Formula	Symmetry	System	Theory	Remark	Result
In<sub>2</sub>BP<sub>3</sub>O<sub>12</sub>	P6<sub>3</sub>/m	holes in the valence band	r2SCAN with spin–orbit coupling	The holes are so heavy that they may hop rather than move in bands, which the calculation assumes	Seebeck coefficient at 600 K (doping 1e+18 per cm³) 842 μV/K; Seebeck coefficient at 600 K (doping 1e+19 per cm³) 644 μV/K; Seebeck coefficient at 600 K (doping 1e+20 per cm³) 446 μV/K; Seebeck coefficient at 600 K (doping 1e+21 per cm³) 249 μV/K
PtNa<sub>2</sub>H<sub>4</sub>	I4/mmm	holes in the valence band	r2SCAN with spin–orbit coupling	-	Seebeck coefficient at 600 K (doping 1e+18 per cm³) 794 μV/K; Seebeck coefficient at 600 K (doping 1e+19 per cm³) 596 μV/K; Seebeck coefficient at 600 K (doping 1e+20 per cm³) 397 μV/K; Seebeck coefficient at 600 K (doping 1e+21 per cm³) 200 μV/K
Ta3N5	Cmcm	holes	r2SCAN with spin–orbit coupling	-	Seebeck coefficient at 600 K (doping 1e+18 per cm³) 623 μV/K; Seebeck coefficient at 600 K (doping 1e+19 per cm³) 426 μV/K; Seebeck coefficient at 600 K (doping 1e+20 per cm³) 236 μV/K; Seebeck coefficient at 600 K (doping 1e+21 per cm³) 81 μV/K
Sn<sub>2</sub>BaIF<sub>5</sub>	Pmma	holes in the valence band	r2SCAN with spin–orbit coupling	-	Seebeck coefficient at 600 K (doping 1e+18 per cm³) 593 μV/K; Seebeck coefficient at 600 K (doping 1e+19 per cm³) 395 μV/K; Seebeck coefficient at 600 K (doping 1e+20 per cm³) 199 μV/K; Seebeck coefficient at 600 K (doping 1e+21 per cm³) 50 μV/K
Ge<sub>3</sub>Sb<sub>2</sub>O<sub>9</sub>	P6<sub>3</sub>/m	holes in the valence band	r2SCAN with spin–orbit coupling	-	Seebeck coefficient at 600 K (doping 1e+18 per cm³) 650 μV/K; Seebeck coefficient at 600 K (doping 1e+19 per cm³) 452 μV/K; Seebeck coefficient at 600 K (doping 1e+20 per cm³) 259 μV/K; Seebeck coefficient at 600 K (doping 1e+21 per cm³) 95 μV/K
KAlAs2O7	P-1	holes	r2SCAN with spin–orbit coupling	The holes are so heavy that they may hop rather than move in bands, which the calculation assumes	Seebeck coefficient at 600 K (doping 1e+18 per cm³) 765 μV/K; Seebeck coefficient at 600 K (doping 1e+19 per cm³) 566 μV/K; Seebeck coefficient at 600 K (doping 1e+20 per cm³) 368 μV/K; Seebeck coefficient at 600 K (doping 1e+21 per cm³) 167 μV/K
ZnCdGe<sub>2</sub>P<sub>4</sub>	I-4	electron transport	r2SCAN with spin–orbit coupling	-	Seebeck coefficient at 600 K (doping 1e+18 per cm³) -514 μV/K; Seebeck coefficient at 600 K (doping 1e+19 per cm³) -321 μV/K; Seebeck coefficient at 600 K (doping 1e+20 per cm³) -165 μV/K; Seebeck coefficient at 600 K (doping 1e+21 per cm³) -96 μV/K
AuCuSe<sub>4</sub>	P2<sub>1</sub>/m	holes in the valence band	r2SCAN with spin–orbit coupling	The undoped crystal's own electrons and holes change the coefficient by 10 μV/K or more up to 10¹⁹ per cm³ at 300 K, up to 10²⁰ at 600 K and up to 10²⁰ at 900 K, and the second set's often at heavier doping and lower temperature too. Those values, of which some even have their sign reversed, hang on the gap, and on giving electrons and holes the same relaxation time. r2SCAN usually makes a gap too narrow. HSE06 gives these bands a gap of 0.52 eV	Seebeck coefficient at 600 K (doping 1e+18 per cm³) -37 μV/K; Seebeck coefficient at 600 K (doping 1e+19 per cm³) 46 μV/K; Seebeck coefficient at 600 K (doping 1e+20 per cm³) 169 μV/K; Seebeck coefficient at 600 K (doping 1e+21 per cm³) 68 μV/K
indium monosulfide	P6<sub>3</sub>/mmc	holes in the valence band	r2SCAN with spin–orbit coupling	-	Seebeck coefficient at 600 K (doping 1e+18 per cm³) 558 μV/K; Seebeck coefficient at 600 K (doping 1e+19 per cm³) 361 μV/K; Seebeck coefficient at 600 K (doping 1e+20 per cm³) 175 μV/K
Li2ZnCl4	Fd-3m	electrons	HSE06 with spin–orbit coupling	-	Seebeck coefficient at 600 K (doping 1e+18 per cm³) -483 μV/K; Seebeck coefficient at 600 K (doping 1e+19 per cm³) -289 μV/K; Seebeck coefficient at 600 K (doping 1e+20 per cm³) -132 μV/K
calcium oxalate	Pmna	holes in the valence band	HSE06 with spin–orbit coupling	The holes are so heavy that they may hop rather than move in bands, which the calculation assumes	Seebeck coefficient at 600 K (doping 1e+18 per cm³) 775 μV/K; Seebeck coefficient at 600 K (doping 1e+19 per cm³) 576 μV/K; Seebeck coefficient at 600 K (doping 1e+20 per cm³) 377 μV/K; Seebeck coefficient at 600 K (doping 1e+21 per cm³) 172 μV/K
SnCdYb	P-62m	holes in the valence band	r2SCAN with spin–orbit coupling	The undoped crystal's own electrons and holes change the coefficient by 10 μV/K or more up to 10²¹ per cm³ at 300 K, up to 10²¹ at 600 K and up to 10²¹ at 900 K, and the second set's often at heavier doping and lower temperature too. Those values, of which some even have their sign reversed, hang on the overlap, and on giving electrons and holes the same relaxation time. r2SCAN can close a real gap	Seebeck coefficient at 600 K (doping 1e+18 per cm³) -127 μV/K; Seebeck coefficient at 600 K (doping 1e+19 per cm³) -127 μV/K; Seebeck coefficient at 600 K (doping 1e+20 per cm³) -129 μV/K; Seebeck coefficient at 600 K (doping 1e+21 per cm³) -144 μV/K
YAgSe2	P-421m	holes	r2SCAN with spin–orbit coupling	-	Seebeck coefficient at 600 K (doping 1e+18 per cm³) 515 μV/K; Seebeck coefficient at 600 K (doping 1e+19 per cm³) 319 μV/K; Seebeck coefficient at 600 K (doping 1e+20 per cm³) 145 μV/K; Seebeck coefficient at 600 K (doping 1e+21 per cm³) 95 μV/K
terbium formate	R3m	holes in the valence band	r2SCAN with spin–orbit coupling	-	Seebeck coefficient at 600 K (doping 1e+18 per cm³) 837 μV/K; Seebeck coefficient at 600 K (doping 1e+19 per cm³) 639 μV/K; Seebeck coefficient at 600 K (doping 1e+20 per cm³) 440 μV/K; Seebeck coefficient at 600 K (doping 1e+21 per cm³) 240 μV/K
BaZnSi3O8	P-1	holes	r2SCAN with spin–orbit coupling	The holes are so heavy that they may hop rather than move in bands, which the calculation assumes	Seebeck coefficient at 600 K (doping 1e+18 per cm³) 820 μV/K; Seebeck coefficient at 600 K (doping 1e+19 per cm³) 621 μV/K; Seebeck coefficient at 600 K (doping 1e+20 per cm³) 423 μV/K; Seebeck coefficient at 600 K (doping 1e+21 per cm³) 225 μV/K
Cd<sub>3</sub>Te<sub>2</sub>Se	Cc	holes in the valence band	HSE06 with spin–orbit coupling	-	Seebeck coefficient at 600 K (doping 1e+18 per cm³) 575 μV/K; Seebeck coefficient at 600 K (doping 1e+19 per cm³) 379 μV/K; Seebeck coefficient at 600 K (doping 1e+20 per cm³) 195 μV/K; Seebeck coefficient at 600 K (doping 1e+21 per cm³) 64 μV/K
Zn<sub>2</sub>TeS	Cm	electron transport	r2SCAN with spin–orbit coupling	-	Seebeck coefficient at 600 K (doping 1e+18 per cm³) -350 μV/K; Seebeck coefficient at 600 K (doping 1e+19 per cm³) -168 μV/K; Seebeck coefficient at 600 K (doping 1e+20 per cm³) -62 μV/K
Sr4HfO6	R-3c	electrons	HSE06 with spin–orbit coupling	-	Seebeck coefficient at 600 K (doping 1e+18 per cm³) -755 μV/K; Seebeck coefficient at 600 K (doping 1e+19 per cm³) -557 μV/K; Seebeck coefficient at 600 K (doping 1e+20 per cm³) -358 μV/K; Seebeck coefficient at 600 K (doping 1e+21 per cm³) -159 μV/K
lanthanum oxyorthosilicate	C2/c	electron transport	HSE06 with spin–orbit coupling	-	Seebeck coefficient at 600 K (doping 1e+18 per cm³) -545 μV/K; Seebeck coefficient at 600 K (doping 1e+19 per cm³) -349 μV/K; Seebeck coefficient at 600 K (doping 1e+20 per cm³) -174 μV/K; Seebeck coefficient at 600 K (doping 1e+21 per cm³) -70 μV/K
AuOF	R-3	holes in the valence band	r2SCAN with spin–orbit coupling	The holes are so heavy that they may hop rather than move in bands, which the calculation assumes	Seebeck coefficient at 600 K (doping 1e+18 per cm³) 789 μV/K; Seebeck coefficient at 600 K (doping 1e+19 per cm³) 591 μV/K; Seebeck coefficient at 600 K (doping 1e+20 per cm³) 392 μV/K; Seebeck coefficient at 600 K (doping 1e+21 per cm³) 193 μV/K
SnHfO<sub>4</sub>	I4<sub>1</sub>md	holes in the valence band	r2SCAN with spin–orbit coupling	-	Seebeck coefficient at 600 K (doping 1e+18 per cm³) 660 μV/K; Seebeck coefficient at 600 K (doping 1e+19 per cm³) 463 μV/K; Seebeck coefficient at 600 K (doping 1e+20 per cm³) 268 μV/K; Seebeck coefficient at 600 K (doping 1e+21 per cm³) 104 μV/K
TeSe<sub>2</sub>	R-3m	electron transport	r2SCAN with spin–orbit coupling	The undoped crystal's own electrons and holes change the coefficient by 10 μV/K or more up to 10¹⁸ per cm³ at 300 K, up to 10¹⁹ at 600 K and up to 10²⁰ at 900 K, and the second set's often at heavier doping and lower temperature too. Those values hang on the gap, and on giving electrons and holes the same relaxation time. r2SCAN usually makes a gap too narrow. HSE06 gives these bands a gap of 0.32 eV	Seebeck coefficient at 600 K (doping 1e+18 per cm³) -66 μV/K; Seebeck coefficient at 600 K (doping 1e+19 per cm³) -130 μV/K; Seebeck coefficient at 600 K (doping 1e+20 per cm³) -89 μV/K
potassium thiocyanate	Pbcm	electron transport	HSE06 with spin–orbit coupling	-	Seebeck coefficient at 600 K (doping 1e+18 per cm³) -654 μV/K; Seebeck coefficient at 600 K (doping 1e+19 per cm³) -456 μV/K; Seebeck coefficient at 600 K (doping 1e+20 per cm³) -265 μV/K; Seebeck coefficient at 600 K (doping 1e+21 per cm³) -106 μV/K
CuInTeS	R3m	holes	HSE06 with spin–orbit coupling	-	Seebeck coefficient at 600 K (doping 1e+18 per cm³) -30 μV/K; Seebeck coefficient at 600 K (doping 1e+19 per cm³) -30 μV/K; Seebeck coefficient at 600 K (doping 1e+20 per cm³) -27 μV/K; Seebeck coefficient at 600 K (doping 1e+21 per cm³) 39 μV/K
ilmenite-type lithium metaarsenate	-	electron transport	HSE06 with spin–orbit coupling	-	Seebeck coefficient at 600 K (doping 1e+18 per cm³) -506 μV/K; Seebeck coefficient at 600 K (doping 1e+19 per cm³) -310 μV/K; Seebeck coefficient at 600 K (doping 1e+20 per cm³) -134 μV/K
Al<sub>2</sub>GeO<sub>4</sub>	Ama2	holes in the valence band	r2SCAN with spin–orbit coupling	-	Seebeck coefficient at 600 K (doping 1e+18 per cm³) 772 μV/K; Seebeck coefficient at 600 K (doping 1e+19 per cm³) 574 μV/K; Seebeck coefficient at 600 K (doping 1e+20 per cm³) 376 μV/K; Seebeck coefficient at 600 K (doping 1e+21 per cm³) 182 μV/K
cesium thiocyanate	Pnma	holes in the valence band	HSE06 with spin–orbit coupling	-	Seebeck coefficient at 600 K (doping 1e+18 per cm³) 811 μV/K; Seebeck coefficient at 600 K (doping 1e+19 per cm³) 612 μV/K; Seebeck coefficient at 600 K (doping 1e+20 per cm³) 413 μV/K; Seebeck coefficient at 600 K (doping 1e+21 per cm³) 211 μV/K
ZnTa2O6	C2/m	holes	HSE06 with spin–orbit coupling	-	Seebeck coefficient at 600 K (doping 1e+18 per cm³) 764 μV/K; Seebeck coefficient at 600 K (doping 1e+19 per cm³) 566 μV/K; Seebeck coefficient at 600 K (doping 1e+20 per cm³) 368 μV/K; Seebeck coefficient at 600 K (doping 1e+21 per cm³) 176 μV/K
Pd<sub>3</sub>Ca<sub>2</sub>O<sub>8</sub>	R-3m	electron transport	r2SCAN with spin–orbit coupling	The undoped crystal's own electrons and holes change the coefficient by 10 μV/K or more up to 10¹⁸ per cm³ at 900 K, and the second set's often at heavier doping and lower temperature too. Those values hang on the gap, and on giving electrons and holes the same relaxation time. r2SCAN usually makes a gap too narrow. HSE06 gives these bands a gap of 2.78 eV	Seebeck coefficient at 600 K (doping 1e+18 per cm³) -762 μV/K; Seebeck coefficient at 600 K (doping 1e+19 per cm³) -563 μV/K; Seebeck coefficient at 600 K (doping 1e+20 per cm³) -365 μV/K; Seebeck coefficient at 600 K (doping 1e+21 per cm³) -166 μV/K
orthorhombic BaCaZr₂O₆	Imm2	p-type carriers	HSE06 with spin–orbit coupling	-	Seebeck coefficient at 600 K (doping 1e+18 per cm³) 797 μV/K; Seebeck coefficient at 600 K (doping 1e+19 per cm³) 599 μV/K; Seebeck coefficient at 600 K (doping 1e+20 per cm³) 401 μV/K; Seebeck coefficient at 600 K (doping 1e+21 per cm³) 209 μV/K
TaScBa<sub>2</sub>S<sub>6</sub>	P2<sub>1</sub>/c	holes in the valence band	r2SCAN with spin–orbit coupling	The undoped crystal's own electrons and holes change the coefficient by 10 μV/K or more up to 10¹⁹ per cm³ at 900 K, and the second set's often at heavier doping and lower temperature too. Those values, of which some even have their sign reversed, hang on the gap, and on giving electrons and holes the same relaxation time. r2SCAN usually makes a gap too narrow. HSE06 gives these bands a gap of 1.47 eV	Seebeck coefficient at 600 K (doping 1e+18 per cm³) 765 μV/K; Seebeck coefficient at 600 K (doping 1e+19 per cm³) 568 μV/K; Seebeck coefficient at 600 K (doping 1e+20 per cm³) 370 μV/K; Seebeck coefficient at 600 K (doping 1e+21 per cm³) 182 μV/K
Ca<sub>3</sub>SrBa<sub>2</sub>Te<sub>6</sub>	C2/m	electron transport	r2SCAN with spin–orbit coupling	-	Seebeck coefficient at 600 K (doping 1e+18 per cm³) -578 μV/K; Seebeck coefficient at 600 K (doping 1e+19 per cm³) -380 μV/K; Seebeck coefficient at 600 K (doping 1e+20 per cm³) -192 μV/K; Seebeck coefficient at 600 K (doping 1e+21 per cm³) -54 μV/K